Task: estimate the r2SCAN with HSE06 band edges result for Sn on In's site in Cu2ScInO4 (P-3m1) (in the growth that favours it most) (remark: further charges may be stable).
Answer: E_f(q = +1, EF = E_VBM) -0.48 eV and E_f(q = 0, EF = E_VBM) 1.56 eV

Q: What does r2SCAN with HSE06 band edges give for a F-for-O substitution in calcium zinc oxysulfide (CaZnOS) (P63mc) (at the allowed chemical potentials that minimize its formation energy)?
A: The E_f(q = +1, EF = E_VBM) is -1.46 eV and the E_f(q = -1, EF = E_VBM) is 5.32 eV.

Q: What does r2SCAN with HSE06 band edges give for a Sb-for-Sn substitution in barium hexafluorostannate (BaSnF6) (R-3) (at the allowed chemical potentials that minimize its formation energy)?
A: The E_f(q = +1, EF = E_VBM) is -4.99 eV and the E_f(q = -1, EF = E_VBM) is 6.25 eV.

Task: estimate the r2SCAN+rVV10 with HSE06 band edges result for Sr on Rb's site in Rb2SrThS4 (P2/m) (site 1e at 0.5 0.5 0, in the growth that favours it most) (remark: further charges may be stable).
Answer: E_f(q = +1, EF = E_VBM) -2.57 eV and E_f(q = 0, EF = E_VBM) 0.37 eV

Task: estimate the r2SCAN with HSE06 band edges result for a Ho-for-Ga substitution in chalcopyrite Ga2AsP (at the allowed chemical potentials that minimize its formation energy).
Answer: E_f(q = 0, EF = E_VBM) 2.27 eV, E_f(q = -1, EF = E_VBM) 4.71 eV and E_f(q = -2, EF = E_VBM) 6.82 eV

Q: What does r2SCAN+rVV10 with HSE06 band edges give for a Sb-for-Sn substitution in SrSn2Cl6·5H2O (C2/c) (in equilibrium with the competing phases the host would decompose into) (remark: further charges may be stable)?
A: The E_f(q = +1, EF = E_VBM) is -1.40 eV, the E_f(q = 0, EF = E_VBM) is 1.29 eV, the E_f(q = -1, EF = E_VBM) is 3.79 eV, the E_f(q = -2, EF = E_VBM) is 7.10 eV and the E_f(q = -3, EF = E_VBM) is 10.53 eV.

Task: estimate the r2SCAN with HSE06 band edges result for Cu at an interstitial site in antifluorite beryllium carbide (at the allowed chemical potentials that minimize its formation energy).
Answer: E_f(q = +1, EF = E_VBM) 5.52 eV and E_f(q = 0, EF = E_VBM) 7.41 eV

Q: What does r2SCAN with HSE06 band edges give for S on the As site in Cu3AsS4 (Pmn21) (at the allowed chemical potentials that minimize its formation energy) (remark: further charges may be stable)?
A: The E_f(q = -1, EF = E_VBM) is 1.91 eV.